First-principles data

KLiSn₂Te₃ in #129 by r²SCANh -> conventional cell volume (Z = 2) 459.6 Å³, volume per atom 32.83 Å³
Nb2VW in P4/mmm by r²SCAN -> conventional cell volume 66.24 Å³, number of formula units Z 1, volume per atom 16.56 Å³
LaCoNiB₂ in #119 by r²SCAN -> conventional cell volume (Z = 2) 132.0 Å³, volume per atom 13.20 Å³
CrBrCl in #31 by r²SCAN+rVV10 -> conventional cell volume 145.4 Å³, number of formula units Z 2
TiAl₂ in #139 by r²SCAN -> conventional cell volume (6 atoms) 95.93 Å³
MoRuNi₂ in #139 by TM -> conventional cell volume 99.46 Å³, number of formula units Z 2, volume per atom 12.43 Å³
perovskite KBiO₃ by WC -> conventional cell volume (Z = 1) 78.84 Å³, volume per atom 15.77 Å³
Cs2GeCl6 in Fm-3m by GGA-PBEsol -> conventional cell volume 1063 Å³, number of atoms in the cell 36, volume per atom 29.53 Å³
BeAg₂PbS₄ in #121 by PET-MAD-S 1.6 (machine-learned potential) -> conventional cell volume 351.5 Å³, number of formula units Z 2
BaRhPdSb₂ in #129 by r²SCAN -> conventional cell volume 240.2 Å³, number of atoms in the cell 10
HfSnO₄ in #216 by PET-OMAD-S+D3(BJ) (machine-learned potential) -> conventional cell volume (24 atoms) 698.0 Å³
KCaClBr₂ in #63 by GGA-PBEsol -> conventional cell volume 594.9 Å³, number of formula units Z 4
V₂ZrCo₃ in #123 by DFT-LDA -> conventional cell volume (Z = 1) 74.46 Å³
CaScCu₂Ge₂ in #164 by r²SCAN -> conventional cell volume (6 atoms) 109.1 Å³, volume per atom 18.18 Å³
Cd₂SeTe in #156 by BLYP -> conventional cell volume 140.4 Å³, number of formula units Z 1
Ta₂W₄Ti in #166 by PET-MAD-S 1.6 (machine-learned potential) -> conventional cell volume (hexagonal axes) 347.0 Å³, number of atoms in the cell 21
Sc₂Cu₃ in #139 by HSE -> conventional cell volume (10 atoms) 161.9 Å³, volume per atom 16.19 Å³
In₃Al₂PAs₄ in #8 by GGA-PBE -> conventional cell volume (20 atoms) 526.6 Å³
TlIn₅Se₇ in #11 by r²SCAN+rVV10 -> conventional cell volume 677.8 Å³, number of formula units Z 2, volume per atom 26.07 Å³
KN₃ in #12 by r²SCAN -> conventional cell volume (Z = 2) 133.5 Å³
SnGe₂SiO₈ in #71 by rigid-ion Morse (force field) -> conventional cell volume 467.4 Å³, number of formula units Z 4
B₂AlAsSb₂ in #156 by PBE+D3(BJ) -> conventional cell volume 117.0 Å³, number of formula units Z 1
MnSn₃O₈ in #13 by r²SCAN+rVV10 -> conventional cell volume 264.7 Å³, number of atoms in the cell 24
TiNb₃Re₄C₂ in #99 by r²SCAN -> conventional cell volume (Z = 1) 139.2 Å³